When F on S's site in Cd4Te3S (Pmn21) is calculated with r2SCAN+rVV10 with HSE06 band edges, the zero-phonon line (ZPL) for hole capture at q = -1 is 1.01 eV, the reorganization energy for hole capture by the q = -1 defect is 0.42 eV, the mean phonon energy ħω for hole capture at q = -1 is 15 meV, the lower-bound Huang-Rhys factor for capture of a hole by the defect with charge -1 is 27.3, the classical barrier ΔEb for non-radiative hole capture in the -1 charge state is 0.21 eV and the emission maximum assuming radiative hole capture by a center of charge -1 is 0.59 eV. When 2H-lanthanum dibromide is calculated with r2SCAN+rVV10, the in-plane electron effective mass m*ab is 2.1 m0. We ran r2SCAN+rVV10 on Ba5Ta4O15(0001)/ScAl3C3(0001) and found that its work of separation is 1.72 J m⁻², its shortest film–substrate distance is 2.08 Å and its interfacial dipole shift is -0.35 eV. When V8Mn (I4/mmm) is calculated with r²SCAN, the mean net atomic charge of V from Bader analysis is 0.12 e and the mean net atomic charge of Mn from Bader analysis is -0.96 e.